[r²SCAN] Gd5Sn3O (space group P6_3/mcm): mean atoms-in-molecules (AIM) charge on Gd = 1.41 e, mean atoms-in-molecules (AIM) charge on Sn = -1.87 e, mean atoms-in-molecules (AIM) charge on O = -1.46 e
[r²SCAN] thortveitite-type In2Ge2O7 (space group C2/m): mean atoms-in-molecules (AIM) charge on In = 2.05 e, mean atoms-in-molecules (AIM) charge on Ge = 2.54 e, mean atoms-in-molecules (AIM) charge on O = -1.31 e
[r2SCAN+rVV10] RbInBr2 (space group P4/mmm): mean atoms-in-molecules (AIM) charge on Rb = 0.83 e, mean atoms-in-molecules (AIM) charge on In = 0.71 e, mean atoms-in-molecules (AIM) charge on Br = -0.77 e
[r²SCAN] Li2SrNiH8 (space group P-3m1): mean atoms-in-molecules (AIM) charge on Li = 0.89 e, mean atoms-in-molecules (AIM) charge on Sr = 1.56 e, mean atoms-in-molecules (AIM) charge on Ni = 0.23 e, mean atoms-in-molecules (AIM) charge on H = -0.45 e
[r²SCAN] La3YS4 (space group C2/m): mean atoms-in-molecules (AIM) charge on La = 1.54 e, mean atoms-in-molecules (AIM) charge on Y = 1.82 e, mean atoms-in-molecules (AIM) charge on S = -1.61 e
[r²SCAN] MgPd5Zn6 (space group Immm): mean atoms-in-molecules (AIM) charge on Mg = 1.59 e, mean atoms-in-molecules (AIM) charge on Pd = -0.65 e, mean atoms-in-molecules (AIM) charge on Zn = 0.28 e
[r²SCAN] MgAuZn (space group I4mm): mean atoms-in-molecules (AIM) charge on Mg = 1.61 e, mean atoms-in-molecules (AIM) charge on Au = -1.48 e, mean atoms-in-molecules (AIM) charge on Zn = -0.12 e
[r2SCAN+rVV10] In2SnBi3 (space group P21/m): mean atoms-in-molecules (AIM) charge on In = 0.20 e, mean atoms-in-molecules (AIM) charge on Sn = -0.08 e, mean atoms-in-molecules (AIM) charge on Bi = -0.11 e
[r²SCAN] Ti3MnCo2 (space group P4/mmm): mean atoms-in-molecules (AIM) charge on Ti = 1.27 e, mean atoms-in-molecules (AIM) charge on Mn = -1.24 e, mean atoms-in-molecules (AIM) charge on Co = -1.28 e
[r2SCAN+U] CaLaFeSnO6 (space group Pc): mean atoms-in-molecules (AIM) charge on Ca = 1.61 e, mean atoms-in-molecules (AIM) charge on La = 2.16 e, mean atoms-in-molecules (AIM) charge on Fe = 1.94 e, mean atoms-in-molecules (AIM) charge on Sn = 2.53 e, mean atoms-in-molecules (AIM) charge on O = -1.37 e
[r2SCAN+rVV10] MgSb4Se7 (space group C2/m): mean atoms-in-molecules (AIM) charge on Mg = 1.67 e, mean atoms-in-molecules (AIM) charge on Sb = 1.04 e, mean atoms-in-molecules (AIM) charge on Se = -0.83 e
[r²SCAN] Mg5Zn2In4 (space group Pbam): mean atoms-in-molecules (AIM) charge on Mg = 1.49 e, mean atoms-in-molecules (AIM) charge on Zn = -1.46 e, mean atoms-in-molecules (AIM) charge on In = -1.13 e
[r²SCAN] Ce3NiPt2InSn2 (space group Amm2): mean atoms-in-molecules (AIM) charge on Ce = 1.47 e, mean atoms-in-molecules (AIM) charge on Ni = -0.69 e, mean atoms-in-molecules (AIM) charge on Pt = -1.57 e, mean atoms-in-molecules (AIM) charge on In = -0.07 e, mean atoms-in-molecules (AIM) charge on Sn = -0.26 e
[r²SCAN] delafossite CuGaO2 (space group R-3m): mean atoms-in-molecules (AIM) charge on Cu = 0.58 e, mean atoms-in-molecules (AIM) charge on Ga = 1.99 e, mean atoms-in-molecules (AIM) charge on O = -1.29 e
[r2SCAN+U] BiCuRuO5 (space group C2/c): mean atoms-in-molecules (AIM) charge on Bi = 2.01 e, mean atoms-in-molecules (AIM) charge on Cu = 0.97 e, mean atoms-in-molecules (AIM) charge on Ru = 2.11 e, mean atoms-in-molecules (AIM) charge on O = -1.02 e
[r²SCAN] Ni2RhPt6 (space group C2/m): mean atoms-in-molecules (AIM) charge on Ni = 0.52 e, mean atoms-in-molecules (AIM) charge on Rh = 0.09 e, mean atoms-in-molecules (AIM) charge on Pt = -0.19 e
[r²SCAN] Y2CuZn7 (space group P-4m2): mean atoms-in-molecules (AIM) charge on Y = 1.72 e, mean atoms-in-molecules (AIM) charge on Cu = -0.49 e, mean atoms-in-molecules (AIM) charge on Zn = -0.42 e
[r2SCAN+rVV10] GaAtCl (space group C2/m): mean atoms-in-molecules (AIM) charge on Ga = 0.82 e, mean atoms-in-molecules (AIM) charge on At = -0.22 e, mean atoms-in-molecules (AIM) charge on Cl = -0.61 e
[r2SCAN+rVV10] FrK3Te2 (space group Pmc2_1): mean atoms-in-molecules (AIM) charge on Fr = 0.70 e, mean atoms-in-molecules (AIM) charge on K = 0.77 e, mean atoms-in-molecules (AIM) charge on Te = -1.51 e
[r²SCAN] SrAuAl2 (space group Cmcm): mean atoms-in-molecules (AIM) charge on Sr = 1.35 e, mean atoms-in-molecules (AIM) charge on Au = -3.30 e, mean atoms-in-molecules (AIM) charge on Al = 0.98 e
[r2SCAN+rVV10] BaAgPuSe3 (space group Cmcm): mean atoms-in-molecules (AIM) charge on Ag = 0.13 e, mean atoms-in-molecules (AIM) charge on Ba = 1.47 e, mean atoms-in-molecules (AIM) charge on Pu = 1.71 e, mean atoms-in-molecules (AIM) charge on Se = -1.10 e
[r²SCAN] Ca2Au6Ga (space group P-3m1): mean atoms-in-molecules (AIM) charge on Ca = 1.48 e, mean atoms-in-molecules (AIM) charge on Au = -0.59 e, mean atoms-in-molecules (AIM) charge on Ga = 0.60 e
[r²SCAN] Na2CmF6 (space group P-3): mean atoms-in-molecules (AIM) charge on Na = 0.91 e, average QTAIM charge on Cm = 2.65 e, mean atoms-in-molecules (AIM) charge on F = -0.75 e
[r²SCAN] Ac3O4I (space group P4/mmm): mean atoms-in-molecules (AIM) charge on Ac = 2.20 e, mean atoms-in-molecules (AIM) charge on O = -1.45 e, mean atoms-in-molecules (AIM) charge on I = -0.80 e